According to rVV10, Ge2V2Te5 (P-3m1) (remark: another spin order may be lower) has a total magnetic moment of 4.09 μB/formula unit.
At the r²SCAN+U level, WSi2O6 (#121) shows a total magnetic moment of 0.00 μB/formula unit.
At the r²SCAN level, Sr2SiTe2Se2 (P21/m) shows a total magnetic moment of 0.00 μB/formula unit.
According to r²SCAN+rVV10, HfScI6 (#148) has a total magnetic moment of 0.00 μB/formula unit.
At the r²SCAN+rVV10 level, SnAu2O4 (#2) shows a total magnetic moment of 0.00 μB/formula unit.
At the GGA-PBE level, VAg2CsS4 (#121) shows a total magnetic moment of 0.00 μB/formula unit.
According to HSE, Hg3MnSe4 (#215) (remark: other calculations of this phase find no net moment) has a total magnetic moment of 5.00 μB/formula unit.
According to GGA-PBE, SnCuSc (#186) has a total magnetic moment of 0.00 μB/formula unit.